{"formula": "Ba₂Ca₂Fe₂Al₃", "sg": "P6₃/mmc", "xc": "DFT (PBE)", "conventional cell volume (Z = 2) [Å³]": 478.4, "volume per atom [Å³]": 26.58}
{"formula": "Ta₂V", "sg": "P4/nmm", "xc": "PET-OMat-S (machine-learned potential)", "unit-cell volume (6 atoms) [Å³]": 100.6}